DFT results

(H3O)Al(H5O2)F5·2H2O [Pc, no. 7] by DFT (r2SCAN) (remark: signs depend on the cell's orientation) → second-order non-linear optical coefficient d33 -0.14 pm/V, second-order non-linear optical coefficient d11 -0.02 pm/V, second-order non-linear optical coefficient d32 -0.02 pm/V, second-order non-linear optical coefficient d12 -0.01 pm/V, second-order non-linear optical coefficient d13 0.00 pm/V, second-order non-linear optical coefficient d31 0.00 pm/V
CaN8Si6 [Imm2, no. 44] by DFT (r2SCAN) (remark: signs depend on the cell's orientation) → second-order non-linear optical coefficient d33 2.70 pm/V, second-order non-linear optical coefficient d32 -1.83 pm/V, second-order non-linear optical coefficient d31 0.27 pm/V
CCdFO3Rb [P-6c2, no. 188] by DFT (r2SCAN) (remark: signs depend on the cell's orientation) → second-order non-linear optical coefficient d22 2.75 pm/V
BaCu2S4Si [I222, no. 23] by DFT (r2SCAN) (remark: signs depend on the cell's orientation) → second-order non-linear optical coefficient d14 11.1 pm/V
Mg5STe4 [P3m1, no. 156] by DFT (r2SCAN) (remark: signs depend on the cell's orientation) → second-order non-linear optical coefficient d33 -5.79 pm/V, second-order non-linear optical coefficient d31 3.74 pm/V, second-order non-linear optical coefficient d22 -0.30 pm/V
MgS3Zn2 [Cmc2_1, no. 36] by DFT (r2SCAN) (remark: signs depend on the cell's orientation) → second-order non-linear optical coefficient d33 -6.11 pm/V, second-order non-linear optical coefficient d32 2.68 pm/V, second-order non-linear optical coefficient d31 2.45 pm/V
K2O12P4Zn [Cc, no. 9] by DFT (r2SCAN) (remark: signs depend on the cell's orientation) → second-order non-linear optical coefficient d13 0.14 pm/V, second-order non-linear optical coefficient d12 -0.11 pm/V, second-order non-linear optical coefficient d31 -0.09 pm/V, second-order non-linear optical coefficient d11 0.09 pm/V, second-order non-linear optical coefficient d33 0.05 pm/V, second-order non-linear optical coefficient d32 -0.04 pm/V
Bi2CuKS4 [Cmc2_1, no. 36] by DFT (r2SCAN) (remark: signs depend on the cell's orientation) → second-order non-linear optical coefficient d33 -118 pm/V, second-order non-linear optical coefficient d32 -7.81 pm/V, second-order non-linear optical coefficient d31 5.91 pm/V
Cu3Se2TaTe2 [Cmm2, no. 35] by DFT (r2SCAN) (remark: signs depend on the cell's orientation) → second-order non-linear optical coefficient d31 27.2 pm/V, second-order non-linear optical coefficient d33 -17.7 pm/V, second-order non-linear optical coefficient d32 -9.80 pm/V
Ti3TeO8 [P1] by DFT (r2SCAN) (remark: signs depend on the cell's orientation) → second-order non-linear optical coefficient d33 0.71 pm/V, second-order non-linear optical coefficient d11 0.57 pm/V, second-order non-linear optical coefficient d16 0.38 pm/V, second-order non-linear optical coefficient d12 0.15 pm/V
C4Ca3O12Sr [R32, no. 155] by DFT (r2SCAN) (remark: signs depend on the cell's orientation) → second-order non-linear optical coefficient d11 1.40 pm/V
Zn3BeO4 [I-42m] by DFT (r2SCAN) (remark: signs depend on the cell's orientation) → second-order non-linear optical coefficient d14 5.09 pm/V